DFT results

mBJ predicts that ordered Cs₀.₇₅Na₀.₂₅Au (Pm3̄m) has an electron effective mass m* of 0.43 m_e.
r2SCAN+rVV10 gives Cs₆PbBr₈ (R3̄) an electron effective mass m* of 3.50 m_e.
r2SCAN+rVV10 gives LiBrO₄·3H₂O (P6₃mc) an electron effective mass m* of 0.94 m_e.
DFT (r2SCAN) gives BaAg₂S₂ (P3̄m1) an electron effective mass m* of 0.23 m_e.
DFT (r2SCAN) gives Cs2CuAl3F12 (R-3m) an electron effective mass m* of 0.54 m_e.
r2SCAN+rVV10 predicts that La5C2Br9 (Pnma) has an electron effective mass m* of 6.70 m_e.
DFT-PBEsol gives RbKPdBr₄ (Pmmm) an electron effective mass m* of 0.79 m_e.
DFT-PBEsol predicts that SrBiO₃ (P2₁/c) (+1.5% biaxial strain in the (010) plane) has an electron effective mass m* of 0.40 m_e.
r2SCAN+rVV10 predicts that La₂SiBr₂ (P3̄m1) has an electron effective mass m* of 0.38 m_e.
HSE06+D3 predicts that As₂Se₃ (P3̄m1) has an electron effective mass m* of 0.14 m_e. As measured, As2Se3 (phase not stated) has an electron mass of 0.36 m_e.
DFT (r2SCAN) gives BaRh₂(SeO₃)₄ (P2/c) an electron effective mass m* of 1.90 m_e.
DFT-PBEsol predicts that Rb₂Hg₂TeSe (C2/m) has an electron effective mass m* of 0.34 m_e.
r2SCAN+rVV10 gives Li₂TeBr₆ (P3̄1m) an electron effective mass m* of 1.00 m_e.
v2-sregTM gives K2HgSnSSe3 (Cm) an electron effective mass m* of 0.21 m_e.
r2SCAN+rVV10 predicts that Cs₂TeCl₄F₂ (I4/mmm) has an electron effective mass m* of 0.88 m_e.
optB88-vdW predicts that LaCdPS (R3̄m) (remark: doubtful: the differences between the cells may be largely numerical noise or rounding) has an electron effective mass m* of 0.16 m_e.
r2SCAN+rVV10 predicts that KRhTe₂ (P3̄m1) has an electron effective mass m* of 0.31 m_e.
r2SCAN+rVV10 gives C₆H₆N₂OS₂ (P2₁) an electron effective mass m* of 14.00 m_e.
DFT-PBEsol predicts that NbRhGe (F4̄3m) has an electron effective mass m* of 0.20 m_e.
DFT (r2SCAN) predicts that Na₂Zn₃(SeO₃)₄ (C2/c) has an electron effective mass m* of 2.90 m_e.
DFT (r2SCAN) gives Rb3SeF7 (P4/mbm) an electron effective mass m* of 3.80 m_e.
DFT (r2SCAN) gives NaMgHSe (R3̄m) an electron effective mass m* of 0.55 m_e.
DFT (r2SCAN) predicts that LiBa₂Cu₃O₆ (Fmmm) has an electron effective mass m* of 1.60 m_e.
r2SCAN+rVV10 predicts that SrSbS₂I (P2₁/m) has an electron effective mass m* of 0.36 m_e.